First-principles data

V3C2 in R-3c by DFT-LDA → volume of the unit cell (hexagonal axes, 30 atoms) 295.6 Å³
Ba2ZrSnO6 in Fm-3m by MACE-MPA-0 (machine-learned potential) → unit cell volume (Z = 4) 600.0 Å³
Ag3Sn in Pmmn by DFT-LDA → unit cell volume 140.4 Å³, number of atoms in the cell 8
MnFeIrSi in P4/nmm by r²SCAN → unit cell volume (8 atoms) 97.36 Å³, volume per atom 12.17 Å³
Ga3Sn5 in P4/mmm by r²SCAN → cell volume (8 atoms) 192.4 Å³
Mo2B3 in Imm2 by SevenNet-l3i5 (machine-learned potential) → unit cell volume (10 atoms) 98.98 Å³
Na3Ni10O20 in P2/m by r²SCAN+rVV10 → volume of the unit cell (Z = 1) 373.6 Å³, volume per atom 11.32 Å³
CaSn2 in P-3m1 by SG4 → cell volume (3 atoms) 87.94 Å³
LaYTa2O8 in P2 by GGA-PBE → unit cell volume (Z = 1) 160.3 Å³, volume per atom 13.35 Å³
tricalcium silicate (Ca3SiO5) in P-43m by GGA-PBEsol → volume of the unit cell 120.9 Å³, number of formula units Z 1
copper aluminate (CuAl2O4) in Fd-3m by r²SCAN0 → volume of the conventional unit cell (Z = 8) 518.0 Å³
Nb6IrPd in I4/mmm by HSE → volume of the conventional unit cell (Z = 2) 271.1 Å³
BCl3 in P63/m by r²SCAN+rVV10 → volume of the unit cell 198.5 Å³, number of formula units Z 2
Zr2WCr2Mo in C2/m by GGA-PBEsol → unit cell volume (12 atoms) 195.5 Å³
EuZrGeO5 in P-1 by PBE+U → volume of the unit cell (16 atoms) 233.4 Å³
Fe2TlS2 in I4/mmm by MS-PBEl → volume of the conventional unit cell (10 atoms) 175.5 Å³
CaYScHfO6 in Pc by HSE → cell volume V 249.4 Å³, number of formula units Z 2
Cs2CaClI3 in Immm by PET-OMAD-S (machine-learned potential) → unit-cell volume (Z = 2) 619.8 Å³, volume per atom 44.27 Å³
Hg4SeS3 in P-43m by SevenNet-0 (machine-learned potential) → unit cell volume 224.2 Å³, number of formula units Z 1
Pt2SiGe2 in Cm by GGA-PBEsol → cell volume 362.1 Å³, number of atoms in the cell 20, volume per atom 18.10 Å³
LiCa4Ga3N6 in Im-3m by r²SCAN → unit cell volume 447.4 Å³, number of formula units Z 2, volume per atom 15.98 Å³
La5OsAl3 in P6_3/mcm by GGA-PBE → unit-cell volume 530.1 Å³, number of atoms in the cell 18, volume per atom 29.45 Å³
LiCaSb in F-43m by r²SCAN → cell volume (Z = 4) 358.7 Å³, volume per atom 29.89 Å³
Mo2S3Te in P3m1 by rev-vdW-DF2 → unit cell volume (12 atoms) 234.0 Å³
brownmillerite dicalcium aluminate by r²SCAN → unit cell volume 407.5 Å³, number of atoms in the cell 36
cadmium carbonate (CdCO3) in Cmcm by r²SCAN → cell volume V (20 atoms) 238.6 Å³
dhcp silver by GGA-PBEsol → conventional cell volume 66.75 Å³, number of atoms in the cell 4
C15 ZrFe2 in Fd-3m by r²SCAN+rVV10 → unit-cell volume 354.0 Å³, number of atoms in the cell 24
FeTi2S2Se2 in C2/m by r²SCAN → volume of the unit cell 230.1 Å³, number of atoms in the cell 14
AlGa3N4 in Pm-3m by MS2 → unit cell volume (8 atoms) 74.04 Å³
Rb2FePu3O12 in C2/m by r²SCAN → cell volume 612.0 Å³, number of atoms in the cell 36, volume per atom 17.00 Å³
Ge3S5Se in Cm by rVV10 → unit cell volume (Z = 2) 377.9 Å³